First-principles data

1. Ba₂RhAgN (space group P4/mmm, tetragonal): DFT-LDA conventional cell volume (5 atoms) 117.6 Å³